We ran r2SCAN on CaTi4Ir5 (space group P4/mmm, tetragonal) and found that its permittivity at 633 nm (ε1) is 13 and its permittivity at 633 nm (ε2) is 27.

When SmRhGe (space group Pnma, orthorhombic) is calculated with r2SCAN, the permittivity at 633 nm (ε1) is 5.9 and the permittivity at 633 nm (ε2) is 16.

We ran r2SCAN on Hf4InAlC2 (space group P-3m1, trigonal) and found that its permittivity at 633 nm (ε1) is 3.0 and its permittivity at 633 nm (ε2) is 18.

When NiIr2InB (space group P4/mmm) is calculated with r2SCAN, the permittivity at 633 nm (ε1) is 3.3 and the permittivity at 633 nm (ε2) is 18.

When La6CoPdPt2 (space group R3, rhombohedral) is calculated with r2SCAN, the permittivity at 633 nm (ε1) is -3.5 and the permittivity at 633 nm (ε2) is 17.

We ran r2SCAN on MgZrCdTl (space group Pmmm, orthorhombic) and found that its permittivity at 633 nm (ε1) is 6.6 and its permittivity at 633 nm (ε2) is 19.

When PdAgZn6 (space group P-6m2, hexagonal) is calculated with r2SCAN, the permittivity at 633 nm (ε1) is -11 and the permittivity at 633 nm (ε2) is 5.6.

We ran r2SCAN on PtZn4 (space group Im-3m) and found that its permittivity at 633 nm (ε1) is 21 and its permittivity at 633 nm (ε2) is 49.

We ran r2SCAN on Y5RhZn4 (space group P4/mmm, tetragonal) and found that its permittivity at 633 nm (ε1) is -0.73 and its permittivity at 633 nm (ε2) is 14.

When W5Mo7 (space group C2/m, monoclinic) is calculated with r2SCAN, the permittivity at 633 nm (ε1) is 3.7 and the permittivity at 633 nm (ε2) is 30.

When MgPd8Sb2 (space group Immm, orthorhombic) is calculated with r2SCAN, the permittivity at 633 nm (ε1) is -8.0 and the permittivity at 633 nm (ε2) is 20.

We ran r2SCAN on Cu2Ge (space group P-62m, hexagonal) and found that its permittivity at 633 nm (ε1) is -4.8 and its permittivity at 633 nm (ε2) is 19.

When Pt2BiTe (space group P-6m2, hexagonal) is calculated with r2SCAN, the permittivity at 633 nm (ε1) is -11 and the permittivity at 633 nm (ε2) is 18.

We ran r2SCAN on TaV3Ru4 (space group R-3m) and found that its permittivity at 633 nm (ε1) is 9.8 and its permittivity at 633 nm (ε2) is 33.

We ran r2SCAN on Y2Au2Sn (space group P4/mbm, tetragonal) and found that its permittivity at 633 nm (ε1) is -1.1 and its permittivity at 633 nm (ε2) is 24.

We ran r2SCAN on Sr3Ag2Ga9 (space group Immm) and found that its permittivity at 633 nm (ε1) is -4.2 and its permittivity at 633 nm (ε2) is 29.

When Sc5Mg2Rh2Cu (space group P4/mbm, tetragonal) is calculated with r2SCAN, the permittivity at 633 nm (ε1) is -4.6 and the permittivity at 633 nm (ε2) is 15.

When In5Ga2Sn4 (space group C2/m, monoclinic) is calculated with r2SCAN, the permittivity at 633 nm (ε1) is -39 and the permittivity at 633 nm (ε2) is 25.

When Y8Pt3Te4S (space group R-3m, rhombohedral) is calculated with r2SCAN+rVV10, the permittivity at 633 nm (ε1) is 4.9 and the permittivity at 633 nm (ε2) is 3.5.

When PdAs (space group Pnma, orthorhombic) is calculated with r2SCAN, the permittivity at 633 nm (ε1) is -11 and the permittivity at 633 nm (ε2) is 17.

We ran r2SCAN on Cu4SnGe (space group Cmcm, orthorhombic) and found that its permittivity at 633 nm (ε1) is -17 and its permittivity at 633 nm (ε2) is 15.

We ran r2SCAN on Mg2IrGe2 (space group C2/m, monoclinic) and found that its permittivity at 633 nm (ε1) is -1.8 and its permittivity at 633 nm (ε2) is 16.

When Ca4PtAu (space group P4/mmm, tetragonal) is calculated with r2SCAN, the permittivity at 633 nm (ε1) is -12 and the permittivity at 633 nm (ε2) is 17.

When Y3Cu4As4O2 (space group I4/mmm, tetragonal) is calculated with r2SCAN, the permittivity at 633 nm (ε1) is 16 and the permittivity at 633 nm (ε2) is 20.